Calculated properties

triclinic CuC6O4N8H4 in P-1 was studied in r²SCAN+rVV10, where its electron density of states mass equals 24 m_e, its effective density of conduction states at 300 K equals 2.9e+21 per cm³, its distance to the next conduction band of its spin equals 0.96 eV, its hole mass equals 7.9 m_e, its hole mass within layers equals 5.7 m_e and its hole density of states mass equals 6.2 m_e.

Within spin-polarised G0W0@HSE06 (with PBEsol+U's spin-orbit coupling added), Ni6MnFe2Si3O16 in R3m (start: HSE06) is found to have a band gap by G0W0 from HSE06 with spin-orbit coupling of 3.32 eV, a splitting of the conduction edge between the spins by G0W0 from HSE06 with spin-orbit coupling of 0.81 eV and a margin from the conduction edge up to the lowest empty d level by G0W0 from HSE06 with spin-orbit coupling of 0.00 eV.

Within r²SCAN, tetragonal Al2AuBaPd in P4/nmm is found to have a theoretical band gap with spin-orbit coupling of 0.00 eV.

Within r²SCAN+rVV10, rhombohedral CaSeTeY in R3m is found to have an electrons per atom (filled shells, Y 4d) of 2.2, an electrons per atom (filled shells, Te 5s) of 1.7, a band centre from the Fermi level (filled shells, Te 5s) of -12.59 eV, an electrons per atom (filled shells, Te 5p) of 4.9, a band centre from the Fermi level (filled shells, Te 5p) of -4.16 eV and an electrons per atom (filled shells, Se 4p) of 5.0.